Simulation summary

tetragonal ZnRh2NiC (P4/mmm) / rev-vdW-DF2 / cell volume V: 60.47 Å³ / number of atoms in the cell: 5 / volume per atom: 12.09 Å³
Ti4Mo3 (Cm) / PET-MAD-S 1.6 (machine-learned potential) / cell volume V: 230.1 Å³ / number of formula units Z: 2 / volume per atom: 16.44 Å³
trigonal Pt3Ni4Ge4 (P3m1) / GGA-PBEsol / cell volume V (11 atoms): 152.9 Å³
orthorhombic BiInSb2Te6 (Imm2) / HISS / cell volume V: 635.1 Å³ / number of formula units Z: 2 / volume per atom: 31.76 Å³
C2ClNO (P-1) / HSE06+D3 / cell volume V: 186.8 Å³ / number of formula units Z: 2
Mg2LaNbO6 (R3) / r2SCAN-L / cell volume V (hexagonal axes): 357.9 Å³ / number of atoms in the cell: 30
A15 V3Sb / GGA-PBE / cell volume V: 120.0 Å³ / number of atoms in the cell: 8
rhombohedral RbTa(BO3)2 (R-3) / r2SCAN meta-GGA / cell volume V (hexagonal axes, 30 atoms): 395.1 Å³ / volume per atom: 13.17 Å³
GdRh6Sb4 (P-6m2) / r2SCAN meta-GGA / cell volume V (11 atoms): 199.3 Å³ / volume per atom: 18.12 Å³
Na2C2O4 (P21/c) / r2SCAN meta-GGA / cell volume V: 186.2 Å³ / number of atoms in the cell: 16 / volume per atom: 11.64 Å³
tetragonal Ca2IrCdC (P4/mmm) / HSE06 hybrid DFT / cell volume V (Z = 1): 103.4 Å³
orthorhombic TiCo6Pt5 (Cmmm) / r2SCAN meta-GGA (remark: doubtful) / cell volume V (Z = 2): 319.8 Å³ / volume per atom: 13.33 Å³